Calculated properties

r²SCAN gives Cu₆Pt₂Mn (space group C2/m, No. 12) an energy of formation of -0.20 eV/atom. r²SCAN+rVV10 with HSE06 band edges gives Cu(111) on BaSO4(001) (baryte structure) an electron barrier of 4.34 eV. r²SCAN gives Ni2Al (space group C2/m) an energy of formation of -0.50 eV/atom. r²SCAN predicts that EuSi2 (space group I41/amd) has a log moment slope with log volume of 0.04 and a hydrostatic bulk modulus of 62.4 GPa. r²SCAN predicts that AlAuHf (space group F4̄3m, No. 216) has a highest phonon frequency of 299 cm-1, a highest longitudinal phonon frequency at gamma of 263 cm-1, a mean phonon frequency of 172 cm-1, a Debye temperature of the mean phonon frequency of 330 K, a widest phonon gap of 84 cm-1 and a zero point energy of 32.0 meV/atom. r²SCAN gives ZnNi₂Ta₂ (space group P4/mbm, No. 127) (remark: metallic, and in good metals electrons carry most of the heat) a bulk over shear modulus of 2.57, a longitudinal sound speed of 5.00 km/s, a transverse sound speed of 2.53 km/s, a mean sound speed of 2.84 km/s, a Debye temperature of 348 K and a minimum lattice thermal conductivity of 0.95 W/(m K). r²SCAN+rVV10 gives NbTi₂Se₆ (space group C2/m, No. 12) an interband ε2 (0.5 eV) of 15, an interband ε2 (0.75 eV) of 11, an interband ε2 (1 eV) of 13, an interband ε2 (1.25 eV) of 16, an interband ε2 (1.5 eV) of 16 and an interband ε2 (2 eV) of 5.3. r²SCAN+rVV10 shifted to the HSE06 gap predicts that In₂Bi₄S₉ (space group P3̄c1, No. 165) has a refractive index at 589 nm (across c) of 3.95 and a refractive index at 589 nm (along c) of 3.96. r²SCAN gives SrZrP₂O₈ (space group P1̄, No. 2) an elastic constant (C44) of 39.5 GPa, an elastic constant (C55) of 48.8 GPa, an elastic constant (C66) of 69.2 GPa, an elastic constant (C14) of -13.1 GPa, an elastic constant (C15) of -1.4 GPa and an elastic constant (C16) of 16.5 GPa. r²SCAN gives Nb₂CrHfC₄ (space group C2/m, No. 12) (antiferromagnetic order between adjacent (001) planes) a net moment of 0.00 μB/atom. r²SCAN predicts that MgB₂C₂ (space group Pnnm, No. 58) has a lattice constant a of 4.617 Å, a lattice constant b of 7.183 Å, a lattice constant c of 2.766 Å, a density of 2.533 g/cm³, a mean distance to the nearest neighbour of 1.720 Å and a shortest distance from Mg to its first shell of neighbours of 2.320 Å. r²SCAN+U+rVV10 predicts that MoTl₂I₂Cl₄ (space group C2/m, No. 12) has a nearest neighbours (Mo–Cl) of 2.38 Å, a nearest neighbours (Mo–I) of 2.80 Å and a nearest neighbours (Tl–Cl) of 3.37 Å. r²SCAN gives a film of crystalline TaYN₂ on a-Al₂O₃, interfacial oxygen 4.5 nm⁻² (remark: a learned potential made the glass) a work function of the parted electrode of 4.397 eV. LDA gives HfPtS3Te (space group P3m1) (remark: doubtful: it includes the strain energy of another functional's geometry) an energy of formation of -1.01 eV/atom. HSE06 gives Au₂CoLa₅(010) surface (space group Pbam, No. 55) (slab thickness = 6.2 Å) a calculated band gap of 0.00 eV. r²SCAN gives RuInO₄ (space group P2₁/c, No. 14) (temp. 600 K) a median free path (heat carriers) of 24 nm, a median speed (heat carriers) of 3.3 km/s and a median lifetime (heat carriers) of 6.4 ps.